Simulation summary

| Compound | Space group | Theory | Result |
|---|---|---|---|
| Mg2CrRh9 | P4/mmm | r²SCAN | single-crystal elastic constant C11 287 GPa; single-crystal elastic constant C12 170 GPa; single-crystal elastic constant C13 170 GPa; single-crystal elastic constant C33 279 GPa; single-crystal elastic constant C44 129 GPa; single-crystal elastic constant C66 142 GPa |
| tetragonal Sm10Au3As8O10 | I4/m, #87 | r²SCAN | single-crystal elastic constant C16 -8.6 GPa |
| 3R-TaS2 | - | r2SCAN+rVV10 | single-crystal elastic constant C11 213 GPa; single-crystal elastic constant C12 66.2 GPa; single-crystal elastic constant C13 7.3 GPa; single-crystal elastic constant C33 46.9 GPa; single-crystal elastic constant C44 11.5 GPa; single-crystal elastic constant C14 2.8 GPa |
| orthorhombic Nb3BAs | Cmcm, #63 | r²SCAN | single-crystal elastic constant C11 325 GPa; single-crystal elastic constant C12 146 GPa; single-crystal elastic constant C13 130 GPa; single-crystal elastic constant C22 231 GPa; single-crystal elastic constant C23 171 GPa; single-crystal elastic constant C33 368 GPa |